DFT results

At the r²SCAN level, Hf3InB4 [P-6m2] shows a bulk elastic modulus of 184 GPa.